Simulation summary

| Compound | Space group | Theory | Remark | Result | experiment |
|---|---|---|---|---|---|
| Sr17Ge6N14 | P-1 | DFT (r2SCAN) | - | E_above_hull 14 meV/atom; cohesive energy per atom 4.04 eV per atom; calculated density 4.56 g/cm^3 | - |
| C₃₂H₂₈Ag₂F₂N₂O₄ | P-1 | r2SCAN+rVV10 | - | E_above_hull 235 meV/atom; cohesive energy per atom 5.04 eV per atom; calculated density 1.89 g/cm^3 | - |
| CsH₂SI | Pmma | r2SCAN+rVV10 | - | E_above_hull 40 meV/atom; cohesive energy per atom 2.78 eV per atom; calculated density 2.98 g/cm^3; formation energy per atom including spin-orbit coupling -0.781 eV per atom | - |
| RbNaRe₂O₈ | C2/m | DFT (r2SCAN) | - | E_above_hull 41 meV/atom; cohesive energy per atom 5.28 eV per atom; calculated density 4.93 g/cm^3; formation energy per atom including spin-orbit coupling -1.965 eV per atom | - |
| Li2PbCuF8 | Cmmm | DFT (r2SCAN) | - | E_above_hull 52 meV/atom; cohesive energy per atom 3.79 eV per atom; calculated density 5.13 g/cm^3; formation energy per atom including spin-orbit coupling -2.359 eV per atom | - |
| La₂O₂(O₂) | C2/m | DFT (r2SCAN) | - | E_above_hull 37 meV/atom; cohesive energy per atom 6.31 eV per atom; calculated density 6.23 g/cm^3 | - |
| dibarium titanate | I4/mmm | DFT (r2SCAN) | - | E_above_hull 15 meV/atom; cohesive energy per atom 6.15 eV per atom; calculated density 5.99 g/cm^3 | Ba2TiO4 (P21/c): density 5.3 g/cm³ (pycnometric) |
| MgGeI₄ | C2/m | r2SCAN+rVV10 | - | E_above_hull 3 meV/atom; cohesive energy per atom 2.71 eV per atom; calculated density 4.78 g/cm^3; formation energy per atom including spin-orbit coupling -0.746 eV per atom | - |
| silicon diphosphate | P6₃/m | DFT (r2SCAN) | - | E_above_hull 6 meV/atom; cohesive energy per atom 5.63 eV per atom; calculated density 2.89 g/cm^3 | SiP2O7 (AIII, monoclinic, P21/c): density 3.046 g/cm³ (single crystal, X-ray density, X-ray diffraction) |
| C₄H₃NO₄S₄ | P2₁/c | r2SCAN+rVV10 | - | E_above_hull 290 meV/atom; cohesive energy per atom 4.51 eV per atom; calculated density 2.13 g/cm^3 | - |
| Rb3Ce2TmS6 | C2/m | r2SCAN+rVV10 | 4f levels left out | E_above_hull 8 meV/atom; calculated density 4.37 g/cm^3; M_tot (excl. Tm 4f) 0.00 μB per formula unit | - |
| Rb₄P₂Se₆·4H₂O | Pnnm | DFT (r2SCAN) | - | E_above_hull 5 meV/atom; cohesive energy per atom 3.30 eV per atom; calculated density 3.39 g/cm^3 | - |
| NaCuPtO₄ | Imma | DFT (r2SCAN) | - | E_above_hull 0.0 meV/atom; cohesive energy per atom 4.09 eV per atom; calculated density 6.98 g/cm^3; formation energy per atom including spin-orbit coupling -0.957 eV per atom | - |
| Na₅FeF₈ | Cmmm | r2SCAN+U | - | E_above_hull 39 meV/atom; calculated density 2.73 g/cm^3 | - |
| Ag₂CdSiTeS₃ | Cm | DFT (r2SCAN) | - | E_above_hull 72 meV/atom; cohesive energy per atom 3.29 eV per atom; calculated density 4.98 g/cm^3; formation energy per atom including spin-orbit coupling -0.456 eV per atom | - |
| C₈H₈ClN₃S | P-1 | r2SCAN+rVV10 | - | E_above_hull 273 meV/atom; cohesive energy per atom 4.75 eV per atom; calculated density 1.57 g/cm^3 | - |